Calculated properties

[r2SCAN] Ti4InSb (C2/m): ΔEf = -0.33 eV per atom
[r2SCAN] CaMg2Zn2Sn2 (R-3m): interband contribution to ε2 at 3 eV = 23, interband contribution to ε2 at 5 eV = 3.0